- AlGaSc<sub>2</sub>N<sub>4</sub> (R3m): GGA-PBEsol Debye temperature (elastic) 816.4 K
- TiMo3 (P4/mmm): r²SCAN Debye temperature (elastic) 424.8 K
- Al<sub>2</sub>CuCo (Fm-3m): GGA-PBEsol Debye temperature (elastic) 494.2 K
- MgZn2Se3 (I-4m2): GGA-PBEsol Debye temperature (elastic) 257.9 K
- GaAlHgS<sub>4</sub> (I-4): PET-OMAD-S (machine-learned potential) Debye temperature (elastic) 266.4 K
- TiWC (P3m1): r²SCAN Debye temperature (elastic) 502.5 K
- MgHgS<sub>2</sub> (R3m): GGA-PBEsol Debye temperature (elastic) 211.4 K
- NiRhAl (P3m1): r²SCAN Debye temperature (elastic) 467.8 K